Computed values

| Compound | Space group | Case | Theory | Remark | Result |
|---|---|---|---|---|---|
| Co2Si3 | - | (0001)-oriented film, thickness of about 9 Å, with substitution of the outermost Si by Ge | PBEsol+DMFT | - | largest lasting moment of a d shell in the paramagnet 0.192 μB; largest instantaneous moment of a d shell 1.344 μB; mass enhancement of the quasiparticles 1.237 |
| TiTe2 | Cm | - | PBEsol+DMFT | - | largest lasting moment of a d shell in the paramagnet 0.121 μB; largest instantaneous moment of a d shell 1.525 μB; mass enhancement of the quasiparticles 1.150 |
| FeMn | Cmmm | - | PBEsol+DMFT | - | largest lasting moment of a d shell in the paramagnet 0.755 μB; largest instantaneous moment of a d shell 2.190 μB; mass enhancement of the quasiparticles 1.932 |
| RhFeSrAs2 | F222 | ordered I-4m2 structure | PBEsol+DMFT | - | largest lasting moment of a d shell in the paramagnet 0.472 μB; largest instantaneous moment of a d shell 1.868 μB; mass enhancement of the quasiparticles 1.361 |
| MnNiSe2O8 | P-3m1 | neutral Se vacancy, 36-atom cell | PBEsol+DMFT | not the ground state | largest lasting moment of a d shell in the paramagnet 4.337 μB; largest instantaneous moment of a d shell 4.411 μB |
| IrCuO3 | C2/m | - | PBEsol+DMFT | - | largest lasting moment of a d shell in the paramagnet 0.900 μB; largest instantaneous moment of a d shell 0.985 μB |
| TiScNa2O4 | P2/m | ε_biax = +2.4% in the (001) plane, all other strains zero | PBEsol+DMFT | - | largest lasting moment of a d shell in the paramagnet 0.941 μB; largest instantaneous moment of a d shell 1.325 μB |
| L21 AlFeCo2 | - | +1.5% [111] uniaxial strain, lateral dimensions fixed | PBEsol+DMFT | - | largest lasting moment of a d shell in the paramagnet 2.582 μB; largest instantaneous moment of a d shell 2.789 μB |